## α-Al2O3 (space group R-3c), F on O's site next to interstitial O
PBE0 results
remark: the host may rearrange around F_O–O_i(+2)
E_bind (F_{O}[+] + O_{i}[+] -> (F_{O}-O_{i})[2+], energy cost of separating the pair): 0.09 eV

## wurtzite gallium mononitride, substitutional sulfur impurity at the nitrogen site adjacent to a substitutional oxygen impurity at the nitrogen site
HSE06 results
E_bind (p-type limit, E_F = E_v, energy cost of separating the pair): -0.43 eV
E_bind (E_F = E_v + E_g/2, energy cost of separating the pair): -0.43 eV
E_bind (n-type limit, E_F = E_c, energy cost of separating the pair): -0.24 eV
E_bind (neutral defects, energy cost of separating the pair): -0.24 eV

## zinc-blende GaAs (space group F-43m), As on Ga's site next to As on Ga's site
r2SCAN results
E_bind (As_{Ga}[+] + As_{Ga}[2+] -> (As_{Ga}-As_{Ga})[3+], energy cost of separating the pair): -0.39 eV
E_bind (As_{Ga}[+] + As_{Ga}[+] -> (As_{Ga}-As_{Ga})[2+], energy cost of separating the pair): -0.04 eV

## hafnium zirconate (HfZrO4) (space group Pc, monoclinic), zirconium-site vacancy adjacent to an oxygen-site vacancy, an ordered alloy
HSE06 results
remark: the host may rearrange around v_O–v_Zr(0); v_Zr(0) can rearrange into a lower defect; the host may rearrange around v_Zr(0); v_Zr can rearrange into a lower defect
E_bind (neutral defects, energy cost of separating the pair): 6.37 eV

## 2H-moly disulfide (space group P6_3/mmc, hexagonal), substitutional oxygen impurity at the sulfur site adjacent to a substitutional nitrogen impurity at the sulfur site
r2SCAN results
E_bind (N_{S}[-] + O_{S}[0] -> (N_{S}-O_{S})[-], energy cost of separating the pair): 0.10 eV

## HfO2 (space group Pca21), Ti on Hf's site next to a vacancy of Hf
r2SCAN results
remark: Ti_Hf–v_Hf(-5) may not be converged; Ti_Hf–v_Hf can rearrange into a lower defect; v_Hf(-4) may not be converged; v_Hf can rearrange into a lower defect
E_bind (Ti_{Hf}[-] + V_{Hf}[4-] -> (Ti_{Hf}-V_{Hf})[5-], energy cost of separating the pair): -0.36 eV

## tungstenite (tungsten(IV) sulfide) (space group P6_3/mmc, hexagonal), tungsten-site vacancy adjacent to a substitutional tantalum impurity at the tungsten site
HSE06 results
E_bind (Ta_{W}[-] + V_{W}[0] -> (Ta_{W}-V_{W})[-], energy cost of separating the pair): 0.30 eV
E_bind (Ta_{W}[-] + V_{W}[-] -> (Ta_{W}-V_{W})[2-], energy cost of separating the pair): -0.14 eV

## β-trisilicon tetranitride (space group P6_3/m, hexagonal), nitrogen-site vacancy adjacent to a substitutional phosphorus impurity at the silicon site
HSE06 results
remark: P_Si–v_N can rearrange into a lower defect; some electrons of P_Si(-3) may be the host's own
E_bind (n-type limit, E_F = E_c, energy cost of separating the pair): 0.85 eV

## alpha-quartz GeO2 (space group P3121), N on O's site next to Y on Ge's site
PBE0 results
remark: N_O–Y_Ge(+3) can rearrange into a lower defect; N_O–Y_Ge(+3) may not be converged; N_O–Y_Ge can rearrange into a lower defect; a lower state of N_O–Y_Ge(+3) may be missing; the host may rearrange around N_O(+2); Y_Ge can rearrange into a lower defect; the host may rearrange around Y_Ge(+1)
E_bind (N_{O}[2+] + Y_{Ge}[+] -> (N_{O}-Y_{Ge})[3+], energy cost of separating the pair): 2.48 eV

## β-gallium sesquioxide, substitutional indium impurity at the gallium site adjacent to a substitutional fluorine impurity at the oxygen site
HSE06 results
E_bind (Fermi level at the host's own trapped hole's level, energy cost of separating the pair): 0.00 eV
E_bind (E_F = E_v + E_g/2, energy cost of separating the pair): 0.00 eV
E_bind (n-type limit, E_F = E_c, energy cost of separating the pair): 0.00 eV
E_bind (neutral defects, energy cost of separating the pair): 0.00 eV

## zincite (zinc monoxide), substitutional nitrogen impurity at the oxygen site adjacent to a substitutional magnesium impurity at the zinc site
r2SCAN results
E_bind (Mg_{Zn}[0] + N_{O}[0] -> (Mg_{Zn}-N_{O})[0], energy cost of separating the pair): -0.27 eV
E_bind (Mg_{Zn}[0] + N_{O}[-] -> (Mg_{Zn}-N_{O})[-], energy cost of separating the pair): -0.35 eV

## baddeleyite (zirconium(IV) oxide), substitutional scandium impurity at the zirconium site adjacent to a substitutional chlorine impurity at the oxygen site
HSE06 results
remark: the host may rearrange around Cl_O–Sc_Zr(+4); the host may rearrange around Cl_O(+3); the host may rearrange around Sc_Zr(+1)
E_bind (Fermi level at the host's own trapped hole's level, energy cost of separating the pair): 1.02 eV

## bixbyite In2O3 (space group Ia-3), Ti on In's site next to a vacancy of In
r2SCAN results
remark: the host may rearrange around Ti_In–v_In(+1)
E_bind (Ti_{In}[+] + V_{In}[0] -> (Ti_{In}-V_{In})[+], energy cost of separating the pair): 0.57 eV

## wurtzite aluminium nitride, substitutional sulfur impurity at the nitrogen site adjacent to a substitutional beryllium impurity at the aluminum site
HSE06 results
E_bind (Be_{Al}[0] + S_{N}[+] -> (Be_{Al}-S_{N})[+], energy cost of separating the pair): 0.77 eV
E_bind (Be_{Al}[-] + S_{N}[+] -> (Be_{Al}-S_{N})[0], energy cost of separating the pair): 1.48 eV

## rock salt magnesium monoxide, substitutional sodium impurity at the magnesium site adjacent to a substitutional fluorine impurity at the oxygen site
PBE0 results
E_bind (F_{O}[+] + Na_{Mg}[-] -> (F_{O}-Na_{Mg})[0], energy cost of separating the pair): 0.78 eV

## alpha-quartz silicon(IV) oxide, oxygen-site vacancy adjacent to a substitutional carbon impurity at the oxygen site
r2SCAN results
remark: the host may rearrange around C_O–v_O(+4); C_O–v_O(+4) may not be converged
E_bind (C_{O}[2+] + V_{O}[2+] -> (C_{O}-V_{O})[4+], energy cost of separating the pair): -2.17 eV

## cubic yttrium sesquioxide (space group Ia-3, cubic), substitutional zirconium impurity at the yttrium site adjacent to a substitutional zirconium impurity at the yttrium site
PBE0 results
E_bind (Zr_{Y}[+] + Zr_{Y}[+] -> (Zr_{Y}-Zr_{Y})[2+], energy cost of separating the pair): -0.31 eV
E_bind (Zr_{Y}[0] + Zr_{Y}[0] -> (Zr_{Y}-Zr_{Y})[0], energy cost of separating the pair): 0.29 eV
E_bind (Zr_{Y}[-] + Zr_{Y}[0] -> (Zr_{Y}-Zr_{Y})[-], energy cost of separating the pair): 0.18 eV
E_bind (Zr_{Y}[-] + Zr_{Y}[-] -> (Zr_{Y}-Zr_{Y})[2-], energy cost of separating the pair): -0.08 eV

## indium gallium zinc oxide (InGaZnO4) (space group P2/m, monoclinic), interstitial hydrogen atom adjacent to a gallium-site vacancy, an ordered alloy
HSE06 results
remark: the host may rearrange around v_Ga–H_i(+1); the host may rearrange around v_Ga(0); v_Ga can rearrange into a lower defect
E_bind (p-type limit, E_F = E_v, energy cost of separating the pair): 1.64 eV

## anatase TiO2 (space group I41/amd), F on O's site next to a vacancy of Ti
HSE06 results
remark: the host may rearrange around F_O–v_Ti(+1); the host may rearrange around v_Ti(0)
E_bind (F_{O}[+] + V_{Ti}[0] -> (F_{O}-V_{Ti})[+], energy cost of separating the pair): 0.53 eV

## diamond cubic elemental silicon (space group Fd-3m, cubic), vacancy adjacent to tin at a substitutional site
r2SCAN results
remark: the host may rearrange around v_Si(-2)
E_bind (Sn_{Si}[0] + V_{Si}[2-] -> (Sn_{Si}-V_{Si})[2-], energy cost of separating the pair): 1.32 eV

## calcium difluoride (CaF2) (space group Fm-3m, cubic), calcium-site vacancy adjacent to a substitutional lanthanum impurity at the calcium site
HSE06 results
remark: the host may rearrange around v_Ca(0)
E_bind (neutral defects, energy cost of separating the pair): 7.77 eV

## bixbyite scandium sesquioxide, interstitial hydrogen atom adjacent to an interstitial hydrogen atom
HSE06 results
E_bind (H_{i}[+] + H_{i}[+] -> (H_{i}-H_{i})[2+], energy cost of separating the pair): -0.21 eV
E_bind (H_{i}[-] + H_{i}[+] -> (H_{i}-H_{i})[0], energy cost of separating the pair): 0.48 eV
E_bind (H_{i}[-] + H_{i}[-] -> (H_{i}-H_{i})[2-], energy cost of separating the pair): -0.11 eV

## zinc blende ZnS (space group F-43m, cubic), sulfur-site vacancy adjacent to a substitutional silver impurity at the zinc site
HSE06 results
E_bind (p-type limit, E_F = E_v, energy cost of separating the pair): 0.68 eV
E_bind (E_F = E_v + E_g/2, energy cost of separating the pair): 1.45 eV
E_bind (n-type limit, E_F = E_c, energy cost of separating the pair): 0.94 eV
E_bind (neutral defects, energy cost of separating the pair): 1.86 eV

## diamond-cubic germanium (space group Fd-3m, cubic), vacancy adjacent to antimony at a substitutional site
r2SCAN results
E_bind (Sb_{Ge}[+] + V_{Ge}[2-] -> (Sb_{Ge}-V_{Ge})[-], energy cost of separating the pair): 1.18 eV
E_bind (Sb_{Ge}[+] + V_{Ge}[3-] -> (Sb_{Ge}-V_{Ge})[2-], energy cost of separating the pair): 1.41 eV
E_bind (Sb_{Ge}[+] + V_{Ge}[4-] -> (Sb_{Ge}-V_{Ge})[3-], energy cost of separating the pair): 1.56 eV

## h-BN (space group P63/mmc), C on N's site next to interstitial H
HSE06 results
E_bind (C_{N}[-] + H_{i}[+] -> (C_{N}-H_{i})[0], energy cost of separating the pair): 3.00 eV

## hafnium(IV) silicate (HfSiO4) (space group I4_1/amd, tetragonal), hafnium-site vacancy adjacent to a substitutional titanium impurity at the hafnium site
HSE06 results
remark: Ti_Hf–v_Hf(-5) may not be converged; v_Hf(-4) may not be converged
E_bind (Ti_{Hf}[-] + V_{Hf}[4-] -> (Ti_{Hf}-V_{Hf})[5-], energy cost of separating the pair): -1.20 eV